Computed values

Calculations on tetragonal Ni1 O4 Sr1 Y1 (I4mm) with r²SCAN+U yield a principal EFG component Vzz at the Ni site of 1.01 ×10²¹ V/m², an EFG asymmetry (Ni) of 0.00, a modulus of the nickel nuclear quadrupole coupling e²Qq/h of 3.97 MHz and a highest-frequency Ni NQR line of 1.98 MHz. Calculations on cubic Cl6 Fr2 Na1 Yb1 (Fm-3m) with r²SCAN+rVV10 yield a principal EFG component Vzz at the Cl site of 4.43 ×10²¹ V/m², an EFG asymmetry (Cl) of 0.15, a modulus of the chlorine nuclear quadrupole coupling e²Qq/h of 8.75 MHz and a highest-frequency Cl NQR line of 4.39 MHz. Calculations on orthorhombic Mo3 Ti1 V1 (Cmcm) with DFT-r2SCAN yield a principal EFG component Vzz at the Ti site of -0.78 ×10²¹ V/m², an EFG asymmetry (Ti) of 0.28, a modulus of the titanium nuclear quadrupole coupling e²Qq/h of 4.66 MHz, a highest-frequency Ti NQR line of 0.991 MHz, a principal EFG component Vzz at the V site of -0.67 ×10²¹ V/m² and an EFG asymmetry (V) of 0.54. Calculations on monoclinic Al3 C3 Cr4 Nb2 (C2/c) with DFT-r2SCAN yield a principal EFG component Vzz at the Nb site of -1.29 ×10²¹ V/m², an EFG asymmetry (Nb) of 0.21, a modulus of the niobium nuclear quadrupole coupling e²Qq/h of 9.98 MHz and a highest-frequency Nb NQR line of 1.66 MHz. With DFT-r2SCAN, we obtain for orthorhombic Ag10 Ca1 Zn2 (Fmmm) a principal EFG component Vzz at the Zn site of -3.00 ×10²¹ V/m², an EFG asymmetry (Zn) of 0.82, a modulus of the zinc nuclear quadrupole coupling e²Qq/h of 8.86 MHz and a highest-frequency Zn NQR line of 2.41 MHz. Calculations on Y3Ga (Immm) with DFT-r2SCAN yield a principal EFG component Vzz at the Ga site of -0.43 ×10²¹ V/m², an EFG asymmetry (Ga) of 0.79, a modulus of the gallium nuclear quadrupole coupling e²Qq/h of 1.77 MHz and a highest-frequency Ga NQR line of 0.973 MHz. Calculations on LiRh(SO4)2 (C2/m) with DFT-r2SCAN yield a principal EFG component Vzz at the Li site of -0.149 ×10²¹ V/m², an EFG asymmetry (Li) of 0.02, a modulus of the lithium nuclear quadrupole coupling e²Qq/h of 0.144 MHz, a highest-frequency Li NQR line of 0.072 MHz, a principal EFG component Vzz at the Rh site of 1.98 ×10²¹ V/m² and an EFG asymmetry (Rh) of 0.91. Calculations on Fe2Ni5Pt5 (C2/m) with DFT-r2SCAN yield a principal EFG component Vzz at the Fe site of -1.93 ×10²¹ V/m² and an EFG asymmetry (Fe) of 0.00. With DFT-r2SCAN, we obtain for hexagonal Al2 La1 Pd3 (P6/mmm) a principal EFG component Vzz at the La site of 4.11 ×10²¹ V/m², an EFG asymmetry (La) of 0.00, a modulus of the lanthanum nuclear quadrupole coupling e²Qq/h of 20.5 MHz, a highest-frequency La NQR line of 4.38 MHz, a principal EFG component Vzz at the Pd site of -4.15 ×10²¹ V/m² and an EFG asymmetry (Pd) of 0.30. With r²SCAN+rVV10, we obtain for rhombohedral Sc1 Te2 Y1 (R3m) a principal EFG component Vzz at the Y site of -0.38 ×10²¹ V/m², an EFG asymmetry (Y) of 0.00, a principal EFG component Vzz at the Sc site of -0.79 ×10²¹ V/m², an EFG asymmetry (Sc) of 0.00, a modulus of the scandium nuclear quadrupole coupling e²Qq/h of 4.22 MHz and a highest-frequency Sc NQR line of 0.904 MHz. Calculations on trigonal Cl6 Cs2 Pa1 (P-3m1) with r²SCAN+rVV10 yield a principal EFG component Vzz at the Cs site of -1.31 ×10²¹ V/m², an EFG asymmetry (Cs) of 0.00, a modulus of the cesium nuclear quadrupole coupling e²Qq/h of 0.109 MHz, a highest-frequency Cs NQR line of 0.023 MHz, a principal EFG component Vzz at the Cl site of 2.67 ×10²¹ V/m² and an EFG asymmetry (Cl) of 0.55. With DFT-r2SCAN, we obtain for cubic B1 Br1 C3 Cs1 F9 (P213) a principal EFG component Vzz at the Cs site of 0.95 ×10²¹ V/m², an EFG asymmetry (Cs) of 0.00, a modulus of the cesium nuclear quadrupole coupling e²Qq/h of 0.079 MHz, a highest-frequency Cs NQR line of 0.017 MHz, a principal EFG component Vzz at the B site of 1.86 ×10²¹ V/m² and an EFG asymmetry (B) of 0.00. Calculations on monoclinic In1 S4 Sb1 (P2/m) with r²SCAN+rVV10 yield a principal EFG component Vzz at the In site of 3.81 ×10²¹ V/m², an EFG asymmetry (In) of 0.17, a modulus of the indium nuclear quadrupole coupling e²Qq/h of 71.2 MHz, a highest-frequency In NQR line of 11.8 MHz, a principal EFG component Vzz at the Sb site of -6.42 ×10²¹ V/m² and an EFG asymmetry (Sb) of 0.15. Calculations on hexagonal Ac1 H1 S1 (P63/mmc) with DFT-r2SCAN yield a principal EFG component Vzz at the Ac site of 22.0 ×10²¹ V/m², an EFG asymmetry (Ac) of 0.00, a principal EFG component Vzz at the H site of -0.35 ×10²¹ V/m², an EFG asymmetry (H) of 0.00, a modulus of the hydrogen nuclear quadrupole coupling e²Qq/h of 0.024 MHz and a highest-frequency H NQR line of 0.018 MHz. Calculations on triclinic Bi2 Cu1 F11 (P-1) with r²SCAN+U yield a principal EFG component Vzz at the Cu site of -22.8 ×10²¹ V/m², an EFG asymmetry (Cu) of 0.68, a modulus of the copper nuclear quadrupole coupling e²Qq/h of 121 MHz and a highest-frequency Cu NQR line of 65.2 MHz. Calculations on tetragonal O2 Pb1 (I4/m) with DFT-r2SCAN yield a principal EFG component Vzz at the Pb site of 16.4 ×10²¹ V/m² and an EFG asymmetry (Pb) of 0.50. Calculations on orthorhombic Ba1 Ni2 Zn1 (Pmma) with DFT-r2SCAN yield a principal EFG component Vzz at the Ba site of -1.84 ×10²¹ V/m², an EFG asymmetry (Ba) of 0.86, a modulus of the barium nuclear quadrupole coupling e²Qq/h of 10.5 MHz, a highest-frequency Ba NQR line of 5.88 MHz, a principal EFG component Vzz at the Zn site of -6.08 ×10²¹ V/m² and an EFG asymmetry (Zn) of 0.77. Calculations on triclinic Ag2 Br8 Ir1 Na1 (P-1) with r²SCAN+rVV10 yield a principal EFG component Vzz at the Na site of 0.53 ×10²¹ V/m², an EFG asymmetry (Na) of 0.59, a modulus of the sodium nuclear quadrupole coupling e²Qq/h of 1.33 MHz, a highest-frequency Na NQR line of 0.704 MHz and an EFG asymmetry (Ag) of 0.75. With DFT-r2SCAN, we obtain for tetragonal Ca3 Cd1 N2 O1 (P4/mmm) a principal EFG component Vzz at the Cd site of -38.1 ×10²¹ V/m², an EFG asymmetry (Cd) of 0.00, a principal EFG component Vzz at the O site of -2.21 ×10²¹ V/m², an EFG asymmetry (O) of 0.00, a modulus of the oxygen nuclear quadrupole coupling e²Qq/h of 1.37 MHz and a highest-frequency O NQR line of 0.411 MHz. With r²SCAN+rVV10, we obtain for (N2H6)Br2·2H2O (P21/c) a principal EFG component Vzz at the N site of 8.44 ×10²¹ V/m², an EFG asymmetry (N) of 0.09, a modulus of the nitrogen nuclear quadrupole coupling e²Qq/h of 4.17 MHz, a highest-frequency N NQR line of 3.22 MHz, a principal EFG component Vzz at the O site of -12.0 ×10²¹ V/m² and an EFG asymmetry (O) of 0.86. Calculations on NaCeCdCl6 (P-31c) with r²SCAN+U yield a principal EFG component Vzz at the Na site of 0.03 ×10²¹ V/m², an EFG asymmetry (Na) of 0.00, a modulus of the sodium nuclear quadrupole coupling e²Qq/h of 0.076 MHz, a highest-frequency Na NQR line of 0.038 MHz, a principal EFG component Vzz at the Cd site of 0.37 ×10²¹ V/m² and an EFG asymmetry (Cd) of 0.00. Calculations on Sn3MoF9 (Cc) with r²SCAN+U yield a principal EFG component Vzz at the Mo site of 2.17 ×10²¹ V/m², an EFG asymmetry (Mo) of 0.18, a modulus of the molybdenum nuclear quadrupole coupling e²Qq/h of 1.16 MHz and a highest-frequency Mo NQR line of 0.344 MHz. Calculations on cubic Ni1 P1 Sr1 (P213) with DFT-r2SCAN yield a principal EFG component Vzz at the Sr site of -1.54 ×10²¹ V/m², an EFG asymmetry (Sr) of 0.00, a modulus of the strontium nuclear quadrupole coupling e²Qq/h of 11.4 MHz, a highest-frequency Sr NQR line of 1.90 MHz, a principal EFG component Vzz at the Ni site of 1.83 ×10²¹ V/m² and an EFG asymmetry (Ni) of 0.00. Calculations on LaThNi2 (P21/m) with DFT-r2SCAN yield a principal EFG component Vzz at the La site of 4.98 ×10²¹ V/m², an EFG asymmetry (La) of 0.61, a modulus of the lanthanum nuclear quadrupole coupling e²Qq/h of 24.8 MHz, a highest-frequency La NQR line of 5.11 MHz, a principal EFG component Vzz at the Th site of 16.3 ×10²¹ V/m² and an EFG asymmetry (Th) of 0.14. With DFT-r2SCAN, we obtain for monoclinic Ca1 O6 V2 (C2/m) a principal EFG component Vzz at the Ca site of 2.05 ×10²¹ V/m², an EFG asymmetry (Ca) of 0.16, a modulus of the calcium nuclear quadrupole coupling e²Qq/h of 2.02 MHz, a highest-frequency Ca NQR line of 0.432 MHz, a principal EFG component Vzz at the V site of 2.76 ×10²¹ V/m² and an EFG asymmetry (V) of 0.28. Calculations on trigonal Ag1 In1 Zn1 (P3m1) with DFT-r2SCAN yield a principal EFG component Vzz at the Ag site of -1.70 ×10²¹ V/m², an EFG asymmetry (Ag) of 0.00, a principal EFG component Vzz at the Zn site of -3.36 ×10²¹ V/m², an EFG asymmetry (Zn) of 0.00, a modulus of the zinc nuclear quadrupole coupling e²Qq/h of 9.91 MHz and a highest-frequency Zn NQR line of 2.97 MHz. With r²SCAN+U, we obtain for orthorhombic F3 K1 Mn1 (Imma) a principal EFG component Vzz at the K site of -0.57 ×10²¹ V/m², an EFG asymmetry (K) of 0.32, a modulus of the potassium nuclear quadrupole coupling e²Qq/h of 0.834 MHz, a highest-frequency K NQR line of 0.424 MHz, a principal EFG component Vzz at the Mn site of 0.30 ×10²¹ V/m² and an EFG asymmetry (Mn) of 0.42. With r²SCAN+rVV10, we obtain for Ra2SiSe2S2 (P21/m) a principal EFG component Vzz at the Si site of -1.20 ×10²¹ V/m², an EFG asymmetry (Si) of 0.89, a principal EFG component Vzz at the S site of 9.78 ×10²¹ V/m², an EFG asymmetry (S) of 0.06, a modulus of the sulfur nuclear quadrupole coupling e²Qq/h of 16.4 MHz and a highest-frequency S NQR line of 8.21 MHz. With r²SCAN+rVV10, we obtain for monoclinic C6H4BO2Cl (C2/c) a principal EFG component Vzz at the B site of 2.02 ×10²¹ V/m², an EFG asymmetry (B) of 0.17, a modulus of the boron nuclear quadrupole coupling e²Qq/h of 1.98 MHz, a highest-frequency B NQR line of 0.994 MHz, a principal EFG component Vzz at the O site of 12.9 ×10²¹ V/m² and an EFG asymmetry (O) of 0.01. With DFT-r2SCAN, we obtain for trigonal Ba1 O2 Zn1 (P3121) a principal EFG component Vzz at the Ba site of -4.48 ×10²¹ V/m², an EFG asymmetry (Ba) of 0.51, a modulus of the barium nuclear quadrupole coupling e²Qq/h of 25.6 MHz, a highest-frequency Ba NQR line of 13.3 MHz, a principal EFG component Vzz at the Zn site of -6.32 ×10²¹ V/m² and an EFG asymmetry (Zn) of 0.34. With r²SCAN+rVV10, we obtain for orthorhombic As2 Ba1 Mg1 Sn1 (Cmc21) a principal EFG component Vzz at the Ba site of -7.59 ×10²¹ V/m², an EFG asymmetry (Ba) of 0.94, a modulus of the barium nuclear quadrupole coupling e²Qq/h of 43.3 MHz, a highest-frequency Ba NQR line of 24.7 MHz, a principal EFG component Vzz at the Mg site of 0.43 ×10²¹ V/m² and an EFG asymmetry (Mg) of 0.28. Calculations on YAu2Sb (R3m) with DFT-r2SCAN yield a principal EFG component Vzz at the Y site of -0.96 ×10²¹ V/m², an EFG asymmetry (Y) of 0.00, a principal EFG component Vzz at the Sb site of -22.8 ×10²¹ V/m², an EFG asymmetry (Sb) of 0.00, a modulus of the antimony nuclear quadrupole coupling e²Qq/h of 300 MHz and a highest-frequency Sb NQR line of 89.9 MHz.